Calculated properties

compound, symmetry, method, remark, result
TiTaMn2Rh2Al2, P-4m2, r2SCAN, -, total magnetic moment 1.00 μB/formula unit
FeNiLi2, P4mm, PBEsol+SOC, another spin order may be lower, total spin moment per formula unit 2.67 μB
BaCoV2O8, P-3, r²SCAN+U, -, total spin moment 1.00 μB per formula unit
CaMn2F6, P4_2/mnm, r²SCAN+U, -, total magnetic moment 0.00 μB/formula unit
Li2MgAlBTe5, C222_1, B3LYP, -, net moment 0.00 μB per formula unit
CrFePd2P2, P-62m, PBE, another spin order may be lower, total spin moment per formula unit 5.11 μB
Zr6Co2Cu, Immm, r2SCAN, -, net moment 0.00 μB per formula unit
Mg3Ni3MnO8, R-3m, r²SCAN+U, -, total magnetic moment per formula unit 3.0 μB
Zr6Ru7Al16, Fm-3m, r²SCAN+rVV10, -, net moment per formula unit 0.00 μB
K2NiF4-type dipotassium manganese tetrafluoride, -, r²SCAN+U, -, magnetic moment per formula unit 0.00 μB
Ba2MgOsO6, Fm-3m, r2SCAN, -, total spin moment per formula unit 2.0 μB
CsBaAsS4, P21/m, PBE, -, net moment 0.00 μB/formula unit
SrBi2O6, P-31m, r²SCAN+U, -, net moment per formula unit 0.00 μB
Nb2Pd, P-3m1, r2SCAN, -, net magnetic moment 0.00 μB per formula unit
Er5Ni3Al3Ge4, Pmmn, r2SCAN, 4f moments left out, net magnetic moment 0.00 μB/formula unit
SmYO2Br2, Imma, r²SCAN+D3(BJ), another spin order may be lower, total magnetic moment 5.00 μB/formula unit
PrTh5H3Se10, P2_1/m, r2SCAN, 4f moments left out, magnetic moment 0.00 μB per formula unit
K4ScNp3O12, C2/m, r²SCAN+U, -, net magnetic moment 2.0 μB/formula unit
BeHf5N3, P3m1, r2SCAN, -, net moment per formula unit 0.00 μB
KZnGa3P4, R3m, r2SCAN, -, magnetic moment 0.00 μB/formula unit
Na3As-type tripotassium arsenide, -, PBE, -, net magnetic moment 0.00 μB per formula unit
InHf4N3, P-6m2, r2SCAN, -, total magnetic moment 0.00 μB per formula unit
TiIrBe2, Fm-3m, r2SCAN, -, net magnetic moment per formula unit 0.00 μB
Sr2ZnO3, C2/c, HSE06, -, net magnetic moment 0.00 μB per formula unit